Calculated properties

Calculations on titanium oxyfluoride (P3_121) with DFT-PBE yield a volume of the unit cell (Z = 3) of 172.0 Å³ and a volume per atom of 14.33 Å³. Calculations on BaCrO3 (P4/mbm) with DFT (r2SCAN) yield a volume of the unit cell (10 atoms) of 120.6 Å³. Calculations on Mg4HgSTe4 (R3m) with hybrid DFT (HSE06) yield a volume of the unit cell (hexagonal axes, 30 atoms) of 951.3 Å³. With DFT (r2SCAN), we obtain for Zr5O2 (C2/c) a volume of the unit cell (28 atoms) of 478.8 Å³ and a volume per atom of 17.10 Å³. With r2SCAN+D3(BJ)-ATM, we obtain for sodium orthotantalate (C2/m) a volume of the unit cell of 185.9 Å³ and a number of formula units Z of 2. With DFT-PBEsol, we obtain for Mg2V2O7 (C2/m) a volume of the unit cell (Z = 2) of 265.1 Å³ and a volume per atom of 12.05 Å³. With hybrid DFT (HSE06), we obtain for Mg3Y2La (P4/mmm) a volume of the unit cell of 174.4 Å³ and a number of formula units Z of 1. With PET-MAD-S 1.6 (machine-learned potential), we obtain for PdIn (Cmcm) a volume of the unit cell (8 atoms) of 161.2 Å³.